We ran DFT-HSE06 on orthorhombic NiLaSrO4 in Cmcm and found that its theoretical bandgap Eg for a single spin orientation is 3.52 eV.